r2SCAN+U+rVV10 gives FeZrF7 (P-1) a largest local moment of 4.07 μB, a volume magnetization μ_0M of 0.00 T and a min(E_non-FM) − E_FM of -1 meV per magnetic atom.

r2SCAN predicts that U2Co2Au5Ge4 (I4/mmm) has a largest local moment of 2.41 μB, a volume magnetization μ_0M of 0.00 T, an absolute spin polarisation at the Fermi level of 0.00 % and a min(E_non-FM) − E_FM of -42 meV per magnetic atom.

r2SCAN predicts that LuScFe₈B₂ (P6/mmm) has a largest local moment of 2.76 μB, a volume magnetization μ_0M of 1.28 T, an absolute spin polarisation at the Fermi level of 9 % and a min(E_non-FM) − E_FM of 32 meV per magnetic atom.

r2SCAN+rVV10 predicts that CsFeSe₂ (C2/c) has a largest local moment of 3.36 μB, a volume magnetization μ_0M of 0.00 T and a min(E_non-FM) − E_FM of -562 meV per magnetic atom.

r2SCAN+U predicts that MgCoAs₂O₇ (C2) has a largest local moment of 2.63 μB, a volume magnetization μ_0M of 0.00 T and a min(E_non-FM) − E_FM of -1 meV per magnetic atom.

r2SCAN gives Ti₂Nb₇S₁₄ (Cmcm) (remark: the magnetic order is undecided) a largest local moment of 0.65 μB, a volume magnetization μ_0M of 0.04 T, an absolute spin polarisation at the Fermi level of 54 % and a min(E_non-FM) − E_FM of -1 meV per magnetic atom.

r2SCAN gives Co2Ti10N5TeI2 (P-4m2) (remark: the magnetic order is undecided) a largest local moment of 1.63 μB, a volume magnetization μ_0M of 0.04 T and an absolute spin polarisation at the Fermi level of 12 %.

r2SCAN gives BaTa₃Zn₅ (P-3m1) (remark: the magnetic order is undecided) a largest local moment of 0.15 μB, a volume magnetization μ_0M of 0.03 T and an absolute spin polarisation at the Fermi level of 2 %.

r2SCAN+U gives KCaV₂F₉ (C222₁) (remark: the magnetic order is undecided) a largest local moment of 1.51 μB, a volume magnetization μ_0M of 0.00 T and a min(E_non-FM) − E_FM of -2 meV per magnetic atom.

r2SCAN predicts that Sc₂CoCuSn₂ (Pmc2₁) has a largest local moment of 1.49 μB, a volume magnetization μ_0M of 0.00 T, an absolute spin polarisation at the Fermi level of 0.00 % and a min(E_non-FM) − E_FM of -59 meV per magnetic atom.

r2SCAN gives InVMoF6 (Ima2) (remark: the magnetic order is undecided) a largest local moment of 2.16 μB, a volume magnetization μ_0M of 0.00 T, an absolute spin polarisation at the Fermi level of 100 % and a min(E_non-FM) − E_FM of -9 meV per magnetic atom.

r2SCANh gives TiVO₄ (C222₁) a largest local moment of 0.76 μB, a volume magnetization μ_0M of 0.17 T and a min(E_non-FM) − E_FM of 12 meV per magnetic atom.